When Ba2 F1 O3 Sc1 (P4/nmm) is calculated with DFT (PBEsol), the minimum optical phonon frequency ω_min at the Γ point (imaginary modes negative) is 45.20 1/cm, the average electronic part of the relative permittivity is 3.946, the polarization-averaged long-wavelength refractive index is 1.986 and the refractive index difference ne − no is -0.057.
We ran PET-OMat-S (machine-learned potential) on Al3 B1 In1 Sb5 (R3m) and found that its minimum optical phonon frequency ω_min at the Γ point (imaginary modes negative) is 27.52 1/cm.
We ran hybrid DFT (HSE06) on ordered CuGaSe1.5S0.5 (C2) and found that its minimum optical phonon frequency ω_min at the Γ point (imaginary modes negative) is 66.02 1/cm.
We ran DFT (PBEsol) on Li2 Sr2 Te5 Th1 (C2/m) and found that its minimum optical phonon frequency ω_min at the Γ point (imaginary modes negative) is 44.81 1/cm.
When Ge2 Ta1 V2 Zr1 (P4mm) is calculated with DFT (PBEsol), the minimum optical phonon frequency ω_min at the Γ point (imaginary modes negative) is 93.88 1/cm.
We ran DFT (PBEsol) on Al5 As2 N2 P1 (Cm) and found that its minimum optical phonon frequency ω_min at the Γ point (imaginary modes negative) is 77.23 1/cm.
When Cu1 Ta1 Ti1 (P4/nmm) (pressure: 6 GPa) is calculated with hybrid DFT (HSE06), the minimum optical phonon frequency ω_min at the Γ point (imaginary modes negative) is 107.7 1/cm.
We ran hybrid DFT (HSE06) on Ni1 S1 Tl1 (C2/m) (remark: doubtful: it relaxed to a cell whose proportions differ from the given one's by over 8%) and found that its minimum optical phonon frequency ω_min at the Γ point (imaginary modes negative) is 36.87 1/cm.
When Be6 Cd1 S7 (R3m) is calculated with DFT (r2SCAN), the minimum optical phonon frequency ω_min at the Γ point (imaginary modes negative) is 44.42 1/cm.
We ran DFT (PBEsol) on AuBiAs (P3m1) and found that its minimum optical phonon frequency ω_min at the Γ point (imaginary modes negative) is 63.19 1/cm.
We ran DFT (PBEsol) on C4 Si3 W1 (Amm2) and found that its minimum optical phonon frequency ω_min at the Γ point (imaginary modes negative) is 110.4 1/cm.
We ran DFT (PBEsol) on In2 Mo1 O8 Se1 (Cmmm) (remark: doubtful) and found that its minimum optical phonon frequency ω_min at the Γ point (imaginary modes negative) is -481.1 1/cm.